LaNiGa2 (Cmmm)
functional: PET-OMat-S (machine-learned potential)
unit cell volume: 320.4 Å³
number of atoms in the cell: 16

NaPb2NdS4 (Cmmm)
functional: r²SCAN+rVV10
unit cell volume (Z = 2): 405.1 Å³

Y3IrCu2Al3 (P-62m)
functional: PBEsol
unit cell volume (9 atoms): 169.1 Å³

rock-salt strontium oxide
functional: PBEsol
unit cell volume: 135.3 Å³
number of atoms in the cell: 8

YGa (Cmcm)
functional: r2SCAN
unit cell volume: 191.1 Å³
number of atoms in the cell: 8

CdSmPd (P-62m)
functional: PBEsol
unit cell volume: 200.1 Å³
number of atoms in the cell: 9
volume per atom: 22.24 Å³

L12 TiPd3
functional: r2SCAN
unit cell volume (Z = 1): 59.00 Å³

cesium strontium iodide (CsSrI3) (Cm)
functional: LDA
unit cell volume (Z = 2): 479.9 Å³
volume per atom: 47.99 Å³

Ta4InC2 (Cmcm)
functional: r2SCAN
unit cell volume (28 atoms): 410.8 Å³

CsAgCl3 (I4/mmm)
functional: PBE
unit cell volume: 603.6 Å³
number of atoms in the cell: 20

VMo8 (I4/mmm)
functional: PBEsol
unit cell volume (Z = 2): 271.0 Å³
volume per atom: 15.05 Å³

vanadium nitride (VN) (I41md)
functional: PET-OMAD-S (machine-learned potential)
unit cell volume: 66.60 Å³
number of atoms in the cell: 8